MAX-phase InZr2N was studied in PBEsol, where its mean atomic volume equals 17.0 A^3/atom.